compound & symmetry & case & method & result \\
\hline
ScRhO3 & R3c & temperature: 300, grain: 20 & r2SCAN meta-GGA & lattice thermal conductivity along the c axis at room temperature (BTE, r2SCAN) 29.61 W m-1 K-1 \\
ZnAl2SiN4 & I-42m & temperature: 300, grain: 20 & r2SCAN meta-GGA & lattice thermal conductivity along the c axis at room temperature (BTE, r2SCAN) 72.42 W m-1 K-1 \\
PtSiS & Pca2$_{1}$ & temperature: 300 & r2SCAN meta-GGA & lattice thermal conductivity along the c axis at room temperature (BTE, r2SCAN) 41.72 W m-1 K-1; increase in κ$_{L}$ from natural abundance to isotopically pure at room temperature in r2SCAN 2.8 % \\